DFT results

- ZrBaO3 in Imma, orthorhombic: DFT (r2SCAN) density 6.18 g/cm³, energy above competing phases -52 meV/atom, cohesive energy 6.85 eV/atom; vs observed: ZrBaO3 (cubic perovskite, Pm-3m): density = 6.23 g/cm³ (theoretical density)
- LiCa2C3H in P4/mbm, tetragonal: DFT (r2SCAN) density 2.38 g/cm³, energy above competing phases -44 meV/atom, cohesive energy 4.80 eV/atom
- SnSrAs in P4/nmm, tetragonal: DFT (r2SCAN) density 5.14 g/cm³, energy above competing phases -4 meV/atom, cohesive energy 3.53 eV/atom, states at Fermi level 0.29 per eV per atom
- PdBrCl in P21/c: r²SCAN+rVV10 density 5.03 g/cm³, energy above competing phases 7 meV/atom, cohesive energy 2.96 eV/atom
- V2CrLiO6 in C2/c, monoclinic: DFT-PBE density 3.81 g/cm³, energy above competing phases 67 meV/atom, cohesive energy 5.72 eV/atom, states at Fermi level 0.16 per eV per atom
- PtRb2 in Fm-3m, cubic: DFT (r2SCAN) density 5.01 g/cm³, cohesive energy 2.41 eV/atom
- Nb6Mn3O11 in P-3m1, trigonal: r²SCAN+U density 6.08 g/cm³, energy above competing phases -39 meV/atom
- Sn3Zr5Li in P6_3/mcm, hexagonal: DFT (r2SCAN) density 7.02 g/cm³, energy above competing phases 56 meV/atom, cohesive energy 4.94 eV/atom, states at Fermi level 0.44 per eV per atom
- Ag(IO3)2 in P21: r²SCAN+rVV10 density 5.75 g/cm³, cohesive energy 2.87 eV/atom
- Hf2B2O7 in C2/m, monoclinic: DFT-PBE density 7.24 g/cm³, energy above competing phases 101 meV/atom, cohesive energy 7.15 eV/atom
- InTe-II: r²SCAN+rVV10 density 6.79 g/cm³, energy above competing phases 48 meV/atom, cohesive energy 2.97 eV/atom, states at Fermi level 0.45 per eV per atom; vs observed: InTe (I4/mcm): density = 6.29 g/cm³ (298 K)
- ScMo2N in P4/nmm: DFT (r2SCAN) density 7.55 g/cm³, energy above competing phases 162 meV/atom, cohesive energy 5.93 eV/atom, states at Fermi level 0.58 per eV per atom
- Pr3LiNa2Cl12 in P3, trigonal: r²SCAN+rVV10 density 3.59 g/cm³, energy above competing phases 30 meV/atom
- ilmenite-type KSbO3: DFT (r2SCAN) density 4.51 g/cm³, energy above competing phases 6 meV/atom, cohesive energy 4.16 eV/atom
- Pt3Si in I4/mcm, tetragonal: DFT (r2SCAN) density 17.29 g/cm³, cohesive energy 5.92 eV/atom, states at Fermi level 0.19 per eV per atom; vs observed: Pt3Si (α, low-temperature, GePt3 type, C2/m): density = 17.56 g/cm³
- Au2PdCa in P4/mmm, tetragonal: DFT (r2SCAN) density 12.17 g/cm³, energy above competing phases 43 meV/atom, cohesive energy 3.87 eV/atom, states at Fermi level 0.23 per eV per atom
- FeClF2 in P4_2/mnm, tetragonal: r²SCAN+U density 3.54 g/cm³
- MnVB in P-62m, hexagonal: DFT-PBE density 6.74 g/cm³, energy above competing phases -40 meV/atom, cohesive energy 5.80 eV/atom, states at Fermi level 0.33 per eV per atom
- YNiGa in Pnma: DFT (r2SCAN) density 6.75 g/cm³, energy above competing phases -30 meV/atom, cohesive energy 4.53 eV/atom, states at Fermi level 0.60 per eV per atom
- TiHO in Pmmn, orthorhombic: rev-vdW-DF2 density 3.38 g/cm³, energy above competing phases 230 meV/atom, states at Fermi level 0.52 per eV per atom
- BiSI in P4/nmm, tetragonal: r²SCAN+rVV10 density 6.23 g/cm³, energy above competing phases 149 meV/atom, cohesive energy 2.71 eV/atom; vs observed: BiSI (paraelectric phase I, Pnma): density = 6.75 g/cm³ (X-ray density)
- BeCsAs in P6_3/mmc, hexagonal: DFT (r2SCAN) density 4.54 g/cm³, energy above competing phases 119 meV/atom, cohesive energy 2.91 eV/atom
- Ti2AgAl in P3m1: DFT (r2SCAN) density 5.702 g/cm³, mean distance to the nearest neighbour 2.776 Å, lattice constant a 2.918 Å, lattice constant c 9.109 Å, mean distance from the Ag site to its 12 nearest neighbours 2.888 Å
- BaSmCuS3 in Cmcm: DFT (r2SCAN) density 5.17 g/cm³, energy above competing phases -68 meV/atom